crystal & space group & case & method & remark & result \\
\hline
Fe4O5 & Cmcm & - & optB88-vdW & - & E_f -1.33 eV/atom \\
bismuth diselenide & C2/m & P_Se center, Wyckoff position 4i (0.42, 0, 0.04), at the chemical potential limit that most favours the defect & r²SCAN+rVV10 with HSE06 band edges & further charges may be stable & ΔE_f(q = +3) with the Fermi energy at the VBM 0.00 eV; ΔE_f(q = +1) with the Fermi energy at the VBM 1.30 eV; ΔE_f(q = -1) with the Fermi energy at the VBM 1.89 eV \\
Al₃Pt₅ & Pbam & neutral v_Pt center, under Pt-rich growth conditions, 2a site at x = 0, y = 0, z = 0 & r2SCAN meta-GGA & - & E_f (unrelaxed) 1.62 eV; total magnetic moment change ΔM 0.0 μ_B \\
Fe₁₃Ge₃ & Pm-3m & -3% uniaxial strain parallel to [111] & HSE06 hybrid DFT & - & total magnetic moment per atom 2.31 μB/atom \\
C₁₂H₉FN₂O & Cc & - & r²SCAN+rVV10 & - & nearest-neighbour H–N distance 1.03 Å; nearest-neighbour C–H distance 1.08 Å; nearest-neighbour C–O distance 1.23 Å; nearest-neighbour C–N distance 1.34 Å; nearest-neighbour C–F distance 1.35 Å; shortest C–C distance 1.38 Å \\
TiV2Se4 & C2/m & - & r2SCAN meta-GGA & - & modulus of rigidity (G) 44.4 GPa; Young's modulus E 111 GPa; Poisson's coefficient ν 0.24; crystal density 5.57 g/cm³; incompressibility K 71.1 GPa; A^U 0.62 \\
diamond cubic silicon & - & Au_Si–In_Si center & HSE06 hybrid DFT & - & E_bind (isolated defects minus complex) for Au_Si• + In_Si× → (Au_Si-In_Si)• 1.46 eV; E_bind (isolated defects minus complex) for Au_Si• + In_Si′ → (Au_Si-In_Si)× 1.38 eV; E_bind (isolated defects minus complex) for Au_Si× + In_Si′ → (Au_Si-In_Si)′ 0.91 eV; E_bind (isolated defects minus complex) for Au_Si′ + In_Si′ → (Au_Si-In_Si)′′ 0.52 eV \\
TlCs₃Br₆ & P2₁/c & - & r²SCAN+rVV10 & - & mean net atomic charge of Cs from Bader analysis 0.85 e; mean net atomic charge of Tl from Bader analysis 1.18 e; mean net atomic charge of Br from Bader analysis -0.62 e \\
Zr₃ScN(110) & Pm-3m & ScZrN termination above 2 Zr & r2SCAN meta-GGA & - & electron work function 2.90 eV \\
AmLaI₄ & C2/c & - & r²SCAN+rVV10 & - & total magnetic moment per atom 0.00 μB/atom \\
YbPbF₅ & C2/c & - & r2SCAN meta-GGA & - & volume magnetization μ_0M 0.12 T \\
Pd₃Mg₂Sc₂ & R-3m & - & r2SCAN meta-GGA & - & plasma frequency 4.27 eV; r.m.s. Fermi speed 4.78 ×10⁵ m/s; ρλ 14.5 ×10⁻¹⁶ Ω m²; smallest intraband plasma frequency 3.86 eV; largest intraband plasma frequency 4.46 eV; ρλ product along the best axis 13.4 ×10⁻¹⁶ Ω m² \\
NbCaF₇ & P2₁/m & conduction electrons & r²SCAN + spin-orbit coupling & The electrons are so heavy that they may hop rather than move in bands, which the calculation assumes & Seebeck coefficient α for a doping density of 1e+18/cm³ at 600 K -856 μV/K; Seebeck coefficient α for a doping density of 1e+19/cm³ at 600 K -657 μV/K; Seebeck coefficient α for a doping density of 1e+20/cm³ at 600 K -459 μV/K; Seebeck coefficient α for a doping density of 1e+21/cm³ at 600 K -260 μV/K \\
chalcopyrite silver indium diselenide & I-42d & diffusion of interstitial Ag, ion charge: 1, path: the easiest & HSE06 on a learned potential's paths & - & migration energy ΔE_m 0.11 eV \\
TaCu₃Se₃S & R3m & conduction electrons & r²SCAN + spin-orbit coupling & - & Seebeck coefficient α for a doping density of 1e+18/cm³ at 900 K -744 μV/K; Seebeck coefficient α for a doping density of 1e+19/cm³ at 900 K -546 μV/K; Seebeck coefficient α for a doping density of 1e+20/cm³ at 900 K -348 μV/K; Seebeck coefficient α for a doping density of 1e+21/cm³ at 900 K -152 μV/K \\
La5Mo2O12 & P1 & - & HSE06 hybrid DFT & - & calculated minimum direct energy gap 1.82 eV \\
Pd₂BaSb₂ & I4/mmm & - & r²SCAN+rVV10 & - & number of 5p electrons per barium atom in filled states 6.0; Ba 5p-band center vs. E_F (occupied states) -13.49 eV; number of 4d electrons per palladium atom in filled states 9.4; Pd 4d-band center vs. E_F (occupied states) -3.11 eV; number of 5s electrons per antimony atom in filled states 1.7; Sb 5s-band center vs. E_F (occupied states) -9.70 eV \\
Ru₄LaSb₁₂ & Im-3 & - & r²SCAN+DMFT at 600 K with a fixed double counting & - & minimum of the magnetic-ion character at the VBM and at the CBM (DMFT, 0 if gapless or if the gap is set by a wide band) 0.00 % \\
Fr₃TeSe & P-6 & - & r²SCAN+rVV10 & - & EFG V_zz (Se) 60.8 ×10²¹ V/m²; electric field gradient asymmetry η at the selenium nucleus 0.00 \\
LiNaO₂ & P-6m2 & - & WC & - & c11 11.59 GPa; c12 180.1 GPa; c13 -5.64 GPa; c33 159.7 GPa; c44 -15.89 GPa; E_mix (ref. LiO and NaO, both P-6m2) 166.4 meV/atom \\
GaAuMgLa & F-43m & - & r2SCAN meta-GGA & - & V/N 22.8 Å³ per atom \\
Li4As2O7 & P-1 & electrons & r²SCAN + spin-orbit coupling & - & Seebeck coefficient α for a doping density of 1e+18/cm³ at 600 K -522 μV/K; Seebeck coefficient α for a doping density of 1e+19/cm³ at 600 K -326 μV/K; Seebeck coefficient α for a doping density of 1e+20/cm³ at 600 K -146 μV/K; Seebeck coefficient α for a doping density of 1e+21/cm³ at 600 K -38 μV/K \\
Mn₃Ti₂Si₄ & Cmce & - & r2SCAN meta-GGA & - & V/N 13.2 Å³ per atom \\
RuLu₂P & Amm2 & - & HSE06 hybrid DFT & - & density of states N(E) averaged over approximately E_F ± 0.2 eV 0.418 states/eV per atom; mean carrier speed at the Fermi energy 4.245 10⁵ m/s \\